Within HSE06 hybrid DFT, CsRb3Cu2As2 (space group Pm, No. 6) is found to have a computed bandgap energy of 1.63 eV. Within HSE06 hybrid DFT, GaAl4P2As3 (space group I-4m2, No. 119) is found to have a lattice parameter a of 3.959 Å and a c of 27.98 Å. Ag2SiS3 (001) grown on tetragonal BaTiO3 (100) was studied in r²SCAN+rVV10, where its W_sep equals 0.671 J/m2, its shortest interfacial contact distance equals 2.42 Å and its interfacial dipole equals 0.608 eV. RhPdCuSn (space group F-43m, No. 216) was studied in r2SCAN meta-GGA, where its small-sphere absorption in water over the 400–700 nm range equals 24 μm²/μm³ and its small-sphere absorption in water over the 700–1350 nm range equals 7.4 μm²/μm³. A neutral C vacancy in TiTaC2 (space group P4/mmm, No. 123) (site 1c at 0.5 0.5 0, C-rich) was studied in r2SCAN meta-GGA, where its formation energy without structural relaxation equals 1.47 eV and its total magnetic moment change ΔM equals 0.0 Bohr magnetons. Within r2SCAN meta-GGA, CuGa2GeO6 (space group P1, No. 1) is found to have a shear modulus of 78.7 GPa, a Young's modulus of elasticity of 208 GPa, a Poisson's coefficient ν of 0.32, a ρ of 6.34 g/cm3, a bulk modulus (K) of 184 GPa and a universal elastic anisotropy (AU) of 1.2. amorphous Sn69Zn31 oxide was studied in r²SCAN+rVV10 (remark: a learned potential made the glass), where its mass density equals 6.31 g/cm3. Within r2SCAN meta-GGA, AgCoSe2 (space group C2/m, No. 12) is found to have an electronic density of states at the Fermi level N(EF) of 0.046 per eV per atom. Within r²SCAN with HSE06 band edges, In vacancy in Ag2InAlO4 (space group P-3m1) (remark: further charges may be stable) is found to have a (1+/1-) thermodynamic transition level above the valence band edge of 0.53 eV, a (1+/1-) thermodynamic transition level below the conduction band edge of 1.52 eV, a (2-/3-) thermodynamic transition level above the valence band edge of 1.23 eV and a (2-/3-) thermodynamic transition level below the conduction band edge of 0.82 eV. Ca8N4Se (space group F-43m, No. 216) was studied in r2SCAN meta-GGA, where its average QTAIM charge of Ca equals 1.36 e, its average QTAIM charge of N equals -2.09 e and its average QTAIM charge of Se equals -1.59 e. Within DD-RSH-CAM, Rb2PdAsP (space group P21/m) is found to have a computed smallest valence-to-conduction band gap at the same k-point of 2.342 eV. Mg2Zn4Ga3 (space group P-1) was studied in r2SCAN meta-GGA, where its shortest Zn–Ga bond length equals 2.51 Å, its NN Zn–Zn separation equals 2.60 Å and its shortest Mg–Zn bond length equals 2.81 Å.